First-principles data

When CB electrons in tetragonal silver beryllium tin telluride (Ag2BeSnTe4) in No. 121 is calculated with r2SCAN + SOC (remark: The undoped crystal's own electrons and holes change the coefficient by 10 μV/K or more up to 10²⁰ per cm³ at 300 K, up to 10²⁰ at 600 K and up to 10²⁰ at 900 K, and the second set's often at heavier doping and lower temperature too. Those values hang on the overlap, and on giving electrons and holes the same relaxation time. r2SCAN can close a real gap), the Seebeck coefficient at 300 K (doping 1e+18 per cm³) is -3 μV/K, the Seebeck coefficient at 300 K (doping 1e+19 per cm³) is -7 μV/K, the Seebeck coefficient at 300 K (doping 1e+20 per cm³) is -41 μV/K and the Seebeck coefficient at 300 K (doping 1e+21 per cm³) is -30 μV/K.
When monoclinic Mo2Co2NaO10H3 in No. 12 is calculated with r2SCAN+U, the energy above hull is 0.0 meV/atom and the density is 4.07 g/cm³.
When Mn6Fe7 in R-3m is calculated with r2SCAN+DMFT at 600 K with a fixed double counting, paramagnetic, with an assumed rate for phonons, the resistivity at 600 K by DMFT is 112 μΩ cm and the paramagnet's Seebeck coefficient at 600 K by DMFT is -6 μV/K.
We ran r2SCAN+U+rVV10 on monoclinic MnH6S4O16 in No. 14 and found that its field gradient Vzz (Mn) is -1.42 ×10²¹ V/m², its field gradient's asymmetry (Mn) is 0.62, its quadrupole coupling size (Mn) is 11.3 MHz and its highest NQR line (Mn) is 3.19 MHz.
We ran PET-OMat-S+D3(BJ) (machine-learned potential) on tetragonal ordered CaSe0.8Te0.2 in No. 87 and found that its lowest optical phonon at the zone centre (negative if imaginary) is 73.95 cm⁻¹, its mean lattice thermal conductivity at 300 K is 7.963 W/(m K), its lattice thermal conductivity across the c axis at 300 K is 7.206 W/(m K), its lattice thermal conductivity along the c axis at 300 K is 9.479 W/(m K) and its mean lattice thermal conductivity at 300 K with a single isotope of each element is 8.333 W/(m K).
When triclinic Cu2Fe5P6O24 in No. 2 is calculated with r2SCAN+U, the electron density of states mass is 17 m_e, the effective density of conduction states at 300 K is 1.7e+21 per cm³, the distance to the next conduction band of its spin is 0.00 eV, the hole density of states mass is 15 m_e, the effective density of valence states at 300 K is 1.4e+21 per cm³ and the distance to the next valence band of its spin is 0.95 eV.
When FeB-type HfB in Pnma is calculated with r2SCAN, the quadrupole coupling size (B) is 0.391 MHz and the highest NQR line (B) is 0.196 MHz.
We ran r2SCAN on Pt2Ga2O7 in Fd-3m and found that its mean electron mass is 0.96 m_e.